{"formula": "AlMg4Ca5", "sg": "No. 123", "xc": "r²SCAN-L", "cell volume V [Å³]": 290.8, "number of formula units Z": 1}
{"formula": "ScInN2", "sg": "No. 122", "xc": "DFT (PBE)", "unit-cell volume [Å³]": 245.5, "number of formula units Z": 4, "volume per atom [Å³]": 15.34}
{"formula": "In2NiRh", "sg": "No. 225", "xc": "PET-OMat-S (machine-learned potential)", "unit cell volume (Z = 4) [Å³]": 262.9, "volume per atom [Å³]": 16.43}
{"formula": "Zr2BN", "sg": "No. 63", "xc": "DFT (r2SCAN)", "volume of the conventional unit cell [Å³]": 206.1, "number of atoms in the cell": 16, "volume per atom [Å³]": 12.88}
{"formula": "MoNaK2O3F3", "sg": "No. 146", "xc": "r²SCAN+rVV10", "unit cell volume (hexagonal axes) [Å³]": 431.7, "number of atoms in the cell": 30}
{"formula": "AlTbB4", "sg": "No. 191", "xc": "DFT (r2SCAN)", "cell volume (Z = 1) [Å³]": 60.84}
{"formula": "Ga2In3P2As3", "sg": "No. 160", "xc": "DFT (r2SCAN)", "volume of the conventional unit cell (hexagonal axes) [Å³]": 753.4, "number of atoms in the cell": 30}
{"formula": "Ni3LiCs4O8", "sg": "No. 38", "xc": "DFT (r2SCAN)", "volume of the conventional unit cell [Å³]": 704.0, "number of formula units Z": 2}
{"formula": "Si3GeO8", "sg": "No. 5", "xc": "rigid-ion Morse (force field)", "unit cell volume [Å³]": 347.7, "number of formula units Z": 2}
{"formula": "Rh2Ru4NbTa", "sg": "No. 123", "xc": "BEEF-vdW", "unit cell volume [Å³]": 119.1, "number of formula units Z": 1}
{"formula": "CdMg3O4", "sg": "No. 156", "xc": "SevenNet-l3i5+D3(BJ) (machine-learned potential)", "unit-cell volume (8 atoms) [Å³]": 104.6}
{"formula": "SnAgSb2", "sg": "No. 65", "xc": "PET-MAD-S 1.6 (machine-learned potential)", "unit cell volume (8 atoms) [Å³]": 209.5, "volume per atom [Å³]": 26.19}
{"formula": "Te", "sg": "No. 123", "xc": "DFT (PBEsol)", "volume of the unit cell [Å³]": 31.26, "number of atoms in the cell": 1}
{"formula": "EuMn6Fe6B6", "sg": "R-3m", "xc": "PBE+U", "unit cell volume (hexagonal axes, Z = 3) [Å³]": 615.0, "volume per atom [Å³]": 10.79}
{"formula": "LaCo3P2", "sg": "C2/m", "xc": "DFT (r2SCAN)", "unit-cell volume (Z = 6) [Å³]": 519.5}
{"formula": "RbCsTe3", "sg": "No. 36", "xc": "hybrid DFT (HSE06)", "volume of the conventional unit cell (Z = 4) [Å³]": 899.4}